Calculated properties

Crystal  Space group  Case  Method  Remark  Result
BaAu2  P6/mmm  -  PBEsol+SOC  -  lowest q = 0 optical phonon frequency ν_opt (minus sign if imaginary) 51.44 cm⁻¹
KTlIn2I8  I-4m2  -  r²SCAN+rVV10  -  potassium 3p occupation number per atom 6.0; occupied K 3p band centre relative to the VBM -12.78 eV; thallium 6s occupation number per atom 2.0; occupied Tl 6s band centre relative to the VBM -3.63 eV; thallium 6p occupation number per atom 0.9; indium 5s occupation number per atom 1.0
Y6FeSb2  P-62m  -  r²SCAN+rVV10  -  mean Bader effective charge QB of Y 1.23 e; mean Bader effective charge QB of Fe -2.99 e; mean Bader effective charge QB of Sb -2.19 e
C38H40Cl6N6O2S2  P-1  at 0.5 GPa  r²SCAN+D3(BJ)  without LO-TO splitting  highest optical phonon frequency at Γ 3197 cm⁻¹
Sc4AsP2Se  P2/m  -  DFT-r2SCAN  -  minimum scandium–phosphorus bond distance d_min 2.63 Å; minimum scandium–arsenic bond distance d_min 2.73 Å; minimum scandium–selenium bond distance d_min 2.76 Å
Bi2NiMnO6 (bismuth nickel manganese oxide)  C2/c  -  r²SCAN+U  -  compression modulus 137 GPa
chalcopyrite ZnSnAs2  I-42d  Ge substituting for Zn, 1 in 8  r²SCAN+rVV10  doubtful: it includes the strain energy of another functional's geometry  ΔE_sub 2.00 eV
Ni5Pd  Cmmm  -  DFT-HSE06  -  calculated bandgap 0.00 eV
SrAlTaO5  C2/c  -  DFT-r2SCAN  -  calculated aV (lowest direct gap) -2.76 eV; bulk modulus B 122 GPa
UWN4  P4/mmm  -  SG4  doubtful: the cell is unstable against strain in DFT  c11 449.0 GPa; c12 324.3 GPa; c13 163.1 GPa; c33 567.7 GPa; c44 -123.7 GPa
PbInSeI  R3m  -  r²SCAN shifted to the HSE06 gap + spin-orbit coupling  -  calculated absorption onset relative to the band gap 0.52 eV; threshold energy for direct absorption of 10 per micrometer 1.60 eV; α_dir(589 nm) 27 per μm; photovoltaic efficiency limit of a 0.5 μm film from direct optical transitions 9.6 %
C12H8N2O5  C2/c  -  r²SCAN+rVV10 shifted to the HSE06 gap  -  refractive index in the long-wavelength limit 1.90; optical permittivity ε_opt 3.62; n at 589 nm 2.04; birefringence Δn at long wavelengths 0.584; 589 nm birefringence 0.788; Abbe's number 6.8
Sr3Cu4  Cmcm  -  DFT-r2SCAN  -  volume per atom 24.2 Å³/atom
K4SnO4 (potassium orthostannate)  P-1  vacant K site (Va_K), 2i, frac. coords. 0.26 0.91 0.33, growth conditions minimizing the defect's E_form  r²SCAN with HSE06 band edges  further charges may be stable  formation energy (charge 0, Fermi level at VBM) 1.70 eV; formation energy (charge -1, Fermi level at VBM) 3.20 eV
YAlSe3  Pm  at 600 K  r²SCAN+rVV10  -  50% thermal conductivity accumulation frequency at 100 nm grain size 65 cm⁻¹; 90% thermal conductivity accumulation frequency at 100 nm grain size 166 cm⁻¹
K2Y2TeS6  C2/m  -  r²SCAN+rVV10  -  energy above hull (E_hull) 29 meV/atom; E_coh 4.44 eV/atom; crystallographic density Dx 3.18 g/cc; energy of formation including the spin-orbit interaction -1.571 eV/atom
cubic NiMnSb(110) on top of trigonal B2O3(10-11), fit 2  -  -  r²SCAN+rVV10  -  d_min (film–substrate) 2.16 Å; interface dipole potential step ΔV -0.0348 eV
EuMgGa3  I-4m2  -  DFT-r2SCAN  -  bare Drude plasma energy 3.89 eV; lowest unscreened intraband plasma energy over electric-field directions 2.97 eV; lowest plasmon energy ħω_pl 13.11 eV; absorptance averaged over the solar spectrum in the opaque limit 42 %; visible light transmission (VLT) through a 10 nm film 19 %; hyperbolic bandwidth 0.00 eV
MgMnCuPt  F-43m  -  DFT-PBEsol  not the ground state  compression modulus 130 GPa
Mg3CdZn4Se8  P3m1  -  DFT-r2SCAN  -  formation energy -1.05 eV/atom
BaBi2O6  P-31m  -  DFT-PBEsol  -  Voigt–Reuss–Hill shear modulus 30.76 GPa; E_VRH 81.18 GPa; c11 153.8 GPa; c12 83.88 GPa; c13 44.58 GPa
Na2CaZrSi2O7F2  P21/c  -  DFT-r2SCAN  -  formation energy -3.25 eV/atom
La6Ga2ON  Fm-3m  -  r²SCAN+rVV10  -  minimum lanthanum–nitrogen bond distance d_min 2.49 Å; minimum lanthanum–oxygen bond distance d_min 2.53 Å; minimum lanthanum–gallium bond distance d_min 3.55 Å
La3FeGaS7  P6_3  -  DFT-r2SCAN  -  cv at 298 K 0.361 kJ/(kg K)